DFT results

1. NiGe(101) [Pnma] on HfO2(110) [Fm-3m]: r2SCAN+rVV10 shortest distance across the interface 1.95 Å, interfacial dipole energy 1.36 eV
2. Pd3Sn(110) [Pm-3m] on Ba3As14(010) [P21/c]: r2SCAN+rVV10 shortest distance across the interface 2.42 Å, interfacial dipole energy -0.63 eV